DFT results

Calculations on CuAl(001) deposited on K2Te(111) with r2SCAN+rVV10 (remark: this method failed a lab check: work of separation) yield a work of separation of 0.621 J m⁻².

With DFT (r2SCAN), we obtain for Y3Ni2 (space group Cmmm) a density of states at the Fermi energy of 0.82 per eV per atom.

Calculations on Ta6PtIn (space group Pm-3) with DFT (r2SCAN) yield an unscreened free-carrier plasma energy ħω_p of 3.46 eV, a lowest plasmon energy of 20.36 eV, a plasmonic figure of merit −ε′/ε″ at 633 nm of 0.10, a fraction of incident sunlight absorbed by an opaque specimen of 37 %, a daylight transmittance of a 10 nm film of 15 % and an interband ε_2 averaged over 800–2500 nm of 44.

With r2SCAN+U, we obtain for Ca2MnGeO6 (space group P2_1/c) an absolute difference between majority- and minority-spin VBM energies of 0.03 eV and a conduction band edge splitting ΔE_c between spin channels of 1.19 eV.

Calculations on the (11-20) surface of BaNiCu2 (space group R3m) (4.2 Å film) with DFT (PBEsol) yield an average DOS within approximately ±0.2 eV of the Fermi level of 0.579 states/eV per atom.

With DFT (r2SCAN), we obtain for Cs2RbK(TeO3)2 (space group P-3m1) an energy above the convex hull of 0.0 meV/atom, an E_coh per atom of 3.68 eV/atom, a density ρ of 4.35 g/cc and a ΔE_f with SOC of -1.623 eV/atom.

With r2SCAN+rVV10 shifted to the HSE06 gap, we obtain for K3HfS3 (space group C2/m) a calculated onset–gap separation (E_onset − E_gap) of 0.22 eV, a direct absorption edge (α = 10 μm⁻¹) of 1.21 eV and a theoretical maximum power conversion efficiency of a 0.5 μm thick solar cell from direct absorption of 21.8 %.

Calculations on K2TcI2Br4 (space group C2/m) with r2SCAN + SOC yield a m_orb(Br) for M ∥ b of 0.003 Bohr magnetons.